With r²SCAN+rVV10, we obtain for CaN2F2 [C2/m, monoclinic] an in-plane conduction-band effective mass of 2.7 m₀, an electron DOS mass m_de of 8.7 m₀, a conduction band effective density of states N_c at room temperature of 6.5e+20 per cm³, an energy difference between the first and second conduction bands of 0.43 eV, an effective mass of a hole (m*_h) of 15 m₀ and an in-plane hole mass of 14 m₀.
With r²SCAN+rVV10, we obtain for AgS2 [C2/m] an in-plane conduction-band effective mass of 0.41 m₀, an electron DOS mass m_de of 0.61 m₀, a conduction band effective density of states N_c at room temperature of 1.2e+19 per cm³, an energy difference between the first and second conduction bands of 1.70 eV, an effective mass of a hole (m*_h) of 1.3 m₀ and an in-plane hole mass of 1.8 m₀.
Calculations on molybdenum dioxydichloride (MoO2Cl2) [Pmm2, orthorhombic] with r²SCAN+rVV10 yield an in-plane conduction-band effective mass of 3.1 m₀, an electron DOS mass m_de of 7.3 m₀, a conduction band effective density of states N_c at room temperature of 5e+20 per cm³, an energy difference between the first and second conduction bands of 0.73 eV, an effective mass of a hole (m*_h) of 1.7 m₀ and an in-plane hole mass of 1.5 m₀.
Calculations on C16H12N2O5Pb [C2/c, monoclinic] with r²SCAN+rVV10 yield an in-plane conduction-band effective mass of 1.9 m₀, an electron DOS mass m_de of 6.8 m₀, a conduction band effective density of states N_c at room temperature of 4.5e+20 per cm³, an energy difference between the first and second conduction bands of 0.00 eV, an effective mass of a hole (m*_h) of 2.4 m₀ and an in-plane hole mass of 1.6 m₀.
Calculations on NiCo2O6 [C2/m, monoclinic] with r²SCAN+U+rVV10 yield an in-plane conduction-band effective mass of 4.5 m₀, an electron DOS mass m_de of 9.3 m₀, a conduction band effective density of states N_c at room temperature of 7.1e+20 per cm³, a gap to the next-higher conduction band in the same spin channel of 0.05 eV, an effective mass of a hole (m*_h) of 2.3 m₀ and an in-plane hole mass of 2.6 m₀.
Calculations on Na2Ir(OH)6 [P-1, triclinic] with r²SCAN+rVV10 yield an in-plane conduction-band effective mass of 38 m₀, an electron DOS mass m_de of 16 m₀, a conduction band effective density of states N_c at room temperature of 1.6e+21 per cm³, a gap to the next-higher conduction band in the same spin channel of 2.51 eV, an effective mass of a hole (m*_h) of 7.5 m₀ and an in-plane hole mass of 6.8 m₀.
Calculations on MgMn4Cr2O12 [C2, monoclinic] with r²SCAN+U+rVV10 yield an in-plane conduction-band effective mass of 3.0 m₀, an electron DOS mass m_de of 3.8 m₀, a conduction band effective density of states N_c at room temperature of 1.9e+20 per cm³, a gap to the next-higher conduction band in the same spin channel of 0.00 eV, a spin splitting between the conduction band edges of 0.86 eV and an effective mass of a hole (m*_h) of 6.3 m₀.
Calculations on RbSb2F7 [P21/c, monoclinic] with r²SCAN+rVV10 yield an in-plane conduction-band effective mass of 1.1 m₀, an electron DOS mass m_de of 2.6 m₀, a conduction band effective density of states N_c at room temperature of 1e+20 per cm³, an energy difference between the first and second conduction bands of 0.08 eV, an effective mass of a hole (m*_h) of 3.2 m₀ and an in-plane hole mass of 2.1 m₀.
Calculations on iridium(III) fluoride (IrF3) [C2/m, monoclinic] with r²SCAN+rVV10 yield an in-plane conduction-band effective mass of 1.9 m₀, an electron DOS mass m_de of 3.8 m₀, a conduction band effective density of states N_c at room temperature of 1.9e+20 per cm³, an energy difference between the first and second conduction bands of 0.31 eV, an effective mass of a hole (m*_h) of 6.1 m₀ and an in-plane hole mass of 12 m₀.
With r²SCAN+rVV10, we obtain for LiMnP2S6 [C2/c, monoclinic] an in-plane conduction-band effective mass of 11 m₀, an electron DOS mass m_de of 8.8 m₀, a conduction band effective density of states N_c at room temperature of 6.5e+20 per cm³, a gap to the next-higher conduction band in the same spin channel of 0.01 eV, an effective mass of a hole (m*_h) of 6.5 m₀ and an in-plane hole mass of 6.1 m₀.
Calculations on C4H16I4N2O2Pb [P21/c, monoclinic] with r²SCAN+rVV10 yield an in-plane conduction-band effective mass of 0.25 m₀, an electron DOS mass m_de of 1.4 m₀, a conduction band effective density of states N_c at room temperature of 4e+19 per cm³, an energy difference between the first and second conduction bands of 0.00 eV, an effective mass of a hole (m*_h) of 0.49 m₀ and an in-plane hole mass of 0.44 m₀.
With r²SCAN+rVV10, we obtain for C7H6CuN5 [P21, monoclinic] an in-plane conduction-band effective mass of 7.2 m₀, an electron DOS mass m_de of 12 m₀, a conduction band effective density of states N_c at room temperature of 1.1e+21 per cm³, an energy difference between the first and second conduction bands of 0.00 eV, an effective mass of a hole (m*_h) of 11 m₀ and an in-plane hole mass of 7.6 m₀.
With r²SCAN+rVV10, we obtain for NaH2I [Pmmn, orthorhombic] an in-plane conduction-band effective mass of 0.33 m₀, an electron DOS mass m_de of 0.40 m₀, a conduction band effective density of states N_c at room temperature of 6.2e+18 per cm³, an energy difference between the first and second conduction bands of 0.81 eV, an effective mass of a hole (m*_h) of 1.4 m₀ and an in-plane hole mass of 0.92 m₀.
With r²SCAN+rVV10, we obtain for C22H24La2O16 [P-1, triclinic] an in-plane conduction-band effective mass of 7.4 m₀, an electron DOS mass m_de of 8.3 m₀, a conduction band effective density of states N_c at room temperature of 6e+20 per cm³, an energy difference between the first and second conduction bands of 0.16 eV, an effective mass of a hole (m*_h) of 9.0 m₀ and an in-plane hole mass of 6.1 m₀.
With r²SCAN+rVV10, we obtain for In2Se5 [Cc, monoclinic] an in-plane conduction-band effective mass of 0.31 m₀, an electron DOS mass m_de of 0.35 m₀, a conduction band effective density of states N_c at room temperature of 5.2e+18 per cm³, an energy difference between the first and second conduction bands of 0.28 eV, an effective mass of a hole (m*_h) of 1.6 m₀ and an in-plane hole mass of 1.2 m₀.
Calculations on AgRuF7 [P21/c] with r²SCAN+rVV10 yield an in-plane conduction-band effective mass of 1.9 m₀, an electron DOS mass m_de of 8.2 m₀, a conduction band effective density of states N_c at room temperature of 5.9e+20 per cm³, a gap to the next-higher conduction band in the same spin channel of 0.00 eV, an effective mass of a hole (m*_h) of 2.5 m₀ and an in-plane hole mass of 1.7 m₀.